r²SCAN run on gallium mononitride (space group P6₃/mmc) finished: volume of the unit cell = 44.84 Å³, number of formula units Z = 2
r2SCAN+rVV10 run on K₅LiIn₂NHS₅ (space group P1) finished: unit-cell volume = 380.1 Å³, number of formula units Z = 1, volume per atom = 25.34 Å³